Crystal  Symmetry  Theory  Result
barium silver titanium fluoride (BaAg2TiF8)  P2/m, No. 10  DFT-LDA  unit cell volume 173.4 Å³; number of atoms in the cell 12; volume per atom 14.45 Å³
chromium zinc germanide (Cr2ZnGe)  I4/mcm, No. 140  r²SCAN  unit-cell volume 472.3 Å³; number of formula units Z 8
FeSi-type osmium monosilicide  P2_13, No. 198  r²SCAN  unit-cell volume (8 atoms) 108.2 Å³; volume per atom 13.52 Å³
zirconium tungsten molybdenum silicide (ZrW2MoSi8)  Pmmm, No. 47  r²SCAN  unit cell volume 169.4 Å³; number of atoms in the cell 12